When AlCoSc (Amm2, orthorhombic) is calculated with Meep, on r²SCAN, the wire-grid polarisation extinction ratio for 365 nm light is 23.3 dB and the transmission of the wire grid at 365 nm is 65 %.
We ran Meep, on r²SCAN+U with the gap of HSE06 on MnBO3 (C2/c) and found that its wire-grid polarisation extinction ratio for 365 nm light is 9.1 dB and its transmission of the wire grid at 365 nm is 77 %.
We ran Meep, on PBEsol on Al2NiSc (Cmcm, orthorhombic) (gap: HSE06, wavelength: 365, period: 100, width: 30, height: 150) and found that its wire-grid polarisation extinction ratio for 365 nm light is 26.9 dB and its transmission of the wire grid at 365 nm is 65 %.
We ran Meep, on r²SCAN on Fe4YGe2 (Pnnm, orthorhombic) and found that its wire-grid polarisation extinction ratio for 365 nm light is 23.2 dB and its transmission of the wire grid at 365 nm is 65 %.